Simulation summary

At the PET-OMat-S+D3(BJ) (machine-learned potential) level, Ti3SnO8 (C222) shows a cell volume V (Z = 2) of 293.2 Å³.
At the HSE06+D3 level, Ca1 P2 Zn2 (P-3m1) shows a unit cell volume (Z = 1) of 91.40 Å³.
At the r²SCAN level, ScGe2TaO6 (Fm-3m) shows a unit cell volume of 515.2 Å³ and a number of formula units Z of 4.
At the r²SCAN level, H1 N1 Pb2 (P-3m1) shows a unit cell volume of 70.56 Å³ and a number of atoms in the cell of 4.
At the r²SCAN level, LiO3 (lithium ozonide) (Cmc21) shows a cell volume V (Z = 4) of 174.7 Å³.
At the r²SCAN level, Bi2ScRhO6 (P21/c) shows a unit cell volume (Z = 2) of 251.4 Å³.
According to r²SCAN+rVV10, Ga1 Ge2 Li1 N4 (I-4) has a conventional cell volume (16 atoms) of 173.3 Å³.
At the HSE level, Al1 O2 Tl1 (I-42d) shows a cell volume of 244.5 Å³, a number of formula units Z of 4 and a volume per atom of 15.28 Å³.
According to GGA-PBE, kesterite CZTS has a cell volume of 327.2 Å³ and a number of atoms in the cell of 16.
At the r²SCAN level, Al1 Ni4 Y1 (Cmmm) shows a cell volume of 165.8 Å³ and a number of atoms in the cell of 12.
At the r²SCAN+rVV10 level, Ac1 Br6 Cs2 Li1 (Fm-3m) shows a unit cell volume of 1462 Å³ and a number of formula units Z of 4.
At the r²SCAN+rVV10 level, Na1 Pr1 S2 Se1 Sn1 (P3m1) shows a cell volume V of 155.6 Å³, a number of atoms in the cell of 6 and a volume per atom of 25.94 Å³.